Computed values

According to r2SCAN, ScHfRhCu [F-43m, No. 216] has a wavelength of the dip in R(λ) of 460 nm and a reflectance at the dip of 28 %. At the r2SCAN level, Sr3CuGa3 [C2/m] shows a Cu–Ga nearest-neighbor distance of 2.51 Å, a minimum Ga–Ga interatomic distance of 2.77 Å, a Sr–Ga nearest-neighbor distance of 3.25 Å and a Sr–Cu nearest-neighbor distance of 3.27 Å. According to r2SCAN+rVV10, ReGa3 [P4_2/mnm, No. 136] has a net magnetic moment μ of 0.00 Bohr magnetons per atom. According to r2SCAN, Ti3Ir [Immm, No. 71] has a Ti–Ir nearest-neighbor distance of 2.67 Å.